Q: What does r²SCAN give for calcium gold germanide (Ca4Au2Ge) (#166)?
A: The absorption of a small sphere in water (400 to 700 nm) is 33 μm²/μm³ and the absorption of a small sphere in water (700 to 1350 nm) is 5.9 μm²/μm³.

Task: estimate the r²SCAN result for YAu2ZnAl intermetallic (#119).
Answer: absorption of a small sphere in water (400 to 700 nm) 24 μm²/μm³ and absorption of a small sphere in water (700 to 1350 nm) 4.2 μm²/μm³

Task: estimate the r²SCAN result for MgCuZn intermetallic (#74).
Answer: absorption of a small sphere in water (400 to 700 nm) 15 μm²/μm³ and absorption of a small sphere in water (700 to 1350 nm) 2.5 μm²/μm³

Task: estimate the r²SCAN result for Hf2Mo (I4/mmm).
Answer: absorption of a small sphere in water (400 to 700 nm) 12 μm²/μm³ and absorption of a small sphere in water (700 to 1350 nm) 6.2 μm²/μm³

Q: What does r²SCAN give for YMg5Pd intermetallic (#63)?
A: The absorption of a small sphere in water (400 to 700 nm) is 17 μm²/μm³ and the absorption of a small sphere in water (700 to 1350 nm) is 2.9 μm²/μm³.

Task: estimate the r²SCAN result for Sc3Mg4Au4 (Immm).
Answer: absorption of a small sphere in water (400 to 700 nm) 25 μm²/μm³ and absorption of a small sphere in water (700 to 1350 nm) 4.6 μm²/μm³

Q: What does r²SCAN give for Sr2LaCu6 (P6/mmm)?
A: The absorption of a small sphere in water (400 to 700 nm) is 25 μm²/μm³ and the absorption of a small sphere in water (700 to 1350 nm) is 6.5 μm²/μm³.

Q: What does r²SCAN give for CoRh2InB (P4/mmm)?
A: The absorption of a small sphere in water (400 to 700 nm) is 17 μm²/μm³ and the absorption of a small sphere in water (700 to 1350 nm) is 3.6 μm²/μm³.